Task: estimate the PET-MAD-S 1.6 (machine-learned potential) result for hexagonal RuB in P-6m2, no. 187.
Answer: unit cell volume (2 atoms) 20.00 Å³

Q: What does PET-MAD-S 1.6 (machine-learned potential) give for trigonal CdHgZnS3 in P3m1, no. 156?
A: The volume of the conventional unit cell (6 atoms) is 141.7 Å³ and the volume per atom is 23.62 Å³.

Task: estimate the LDA result for trigonal LaScNi2Sn2 in P-3m1, no. 164.
Answer: cell volume V 119.0 Å³ and number of atoms in the cell 6

Task: estimate the r2SCAN result for orthorhombic Nb11Ru in Immm, no. 71.
Answer: unit cell volume 420.2 Å³ and number of atoms in the cell 24

Q: What does r2SCAN give for tetragonal Li2RhSi2 in I4_1/amd, no. 141?
A: The volume of the conventional unit cell is 281.6 Å³ and the number of atoms in the cell is 20.

Task: estimate the r²SCAN+rVV10 result for monoclinic LaInSe3 in P2_1/m, no. 11.
Answer: unit cell volume (30 atoms) 767.1 Å³

Q: What does r²SCAN+rVV10 give for α-MoGe2?
A: The cell volume (Z = 4) is 187.0 Å³.

Task: estimate the HSE06 result for chalcopyrite CuGaS2 in I-42d.
Answer: volume of the conventional unit cell 303.2 Å³ and number of formula units Z 4

Task: estimate the r²SCAN+rVV10 result for rhombohedral AlHf2N3 in R3m, no. 160.
Answer: cell volume V (hexagonal axes) 205.4 Å³ and number of formula units Z 3

Q: What does r2SCAN give for Ti2GaSi in P4/mmm?
A: The volume of the conventional unit cell is 59.48 Å³ and the number of atoms in the cell is 4.

Q: What does r2SCAN give for rhombohedral Ga4AsBi3 in R3m, no. 160?
A: The conventional cell volume (hexagonal axes) is 711.2 Å³ and the number of formula units Z is 3.

Task: estimate the SevenNet-0 (machine-learned potential) result for Na2NbO3F in I4mm.
Answer: unit-cell volume (Z = 2) 195.2 Å³